crystal & symmetry & functional & remark & magnetic moment [μB/formula unit] \\
\hline
rhombohedral bismuth selenide & R$\bar{3}$m & r2SCAN+D4 & - & 0.00 \\
NaCdP & Pnma & DFT-r2SCAN & - & 0.00 \\
Li$_3$SiS & R$\bar{3}$m & DFT-r2SCAN & - & 0.00 \\
ScKS$_2$ & R$\bar{3}$m & r2SCAN+rVV10 & - & 0.00 \\
CrAlO$_3$ & R32 & r2SCAN+rVV10 & - & 0.00 \\
Cu2Be3Te4 & Pm & r2SCAN+rVV10 & - & 0.00 \\
PdBa$_3$S$_5$ & P6$_3$/mcm & r2SCAN+rVV10 & - & 1.00 \\
Nb3VSe8 & P3m1 & DFT-r2SCAN & another spin order may be lower & 1.79 \\
SnRuLi$_2$O$_6$ & Pnn2 & optPBE-vdW & another spin order may be lower & 1.96 \\
Ta$_2$Pb$_4$TeSe$_3$ & R3m & r2SCAN+rVV10 & the magnetic order is undecided & 0.22 \\
Sc$_4$C$_2$SbH$_2$ & P6$_3$/mmc & DFT-r2SCAN & - & 0.00 \\
LiSr2NiN2 & Pmmm & DFT-r2SCAN & - & 0.00 \\
Ta$_2$LaCsO$_7$ & P4/mmm & r2SCANh & - & 0.00 \\
Zr$_2$GaScLiN$_5$ & P3m1 & DFT-r2SCAN & - & 0.00 \\
BaMnPbBi & Imm2 & DFT-PBEsol & - & 0.05 \\
Co4SiP & Pmn21 & DFT-r2SCAN & the magnetic order is undecided & 3.0 \\
cubic perovskite lanthanum cobaltite & - & DFT-r2SCAN & doubtful; other calculations of this phase find no net moment & 1.61 \\
CoCu$_2$SbO$_5$ & P$\bar{1}$ & r2SCAN+U+rVV10 & - & 0.00 \\
Sc2PtAu & Fm-3m & DFT-r2SCAN & - & 0.00 \\
ZnAuLi$_6$ & Pm$\bar{3}$ & DFT-r2SCAN & - & 0.00 \\
PrNiC2 & Amm2 & MS-B86bl & other calculations of this phase find no net moment & 2.51 \\
Cr$_5$Ge$_3$ & I4/mcm & r2SCAN+D3 & in its own antiferromagnetic order & 0.00 \\
CeNiN & P42/mmc & DFT-r2SCAN & - & 0.00 \\
CoFeB & Ima2 & DFT (LDA) & - & 2.75 \\